Simulation summary

Compound & Space group & System & Theory & Remark & Result \\
\hline
Sr$_2$CaO$_3$ & #164 & (10$\bar{1}$1)-oriented surface, terminated by a half layer of Ca, with O beneath, from the bulk band edges & hybrid DFT (HSE06) & - & surface electron affinity -0.82 eV \\
TbLuCu$_2$O$_2$Se$_2$ & #99 & - & DFT (r2SCAN) & 4f levels left out & energy above the ground-state hull 24 meV per atom; mass per unit volume 8.39 g/cm³ \\